Simulation summary

| Crystal | Space group | Method | Result |
|---|---|---|---|
| HfTaSeTeS$_{2}$ | Pm, monoclinic | r2SCAN+rVV10 | cell volume (6 atoms) 142.2 Å³ |
| Tl3Bi2CrSe6 | C2/m | r2SCAN+rVV10 | conventional cell volume (24 atoms) 655.9 Å³; volume per atom 27.33 Å³ |
| RbMnSe$_{2}$ | I$\bar{4}$m2, tetragonal | HSE06 | unit cell volume (Z = 2) 233.7 Å³; volume per atom 29.21 Å³ |
| Ni$_{2}$CuIn | P4/mmm, tetragonal | vdW-DF2 | volume of the conventional unit cell (4 atoms) 58.80 Å³; volume per atom 14.70 Å³ |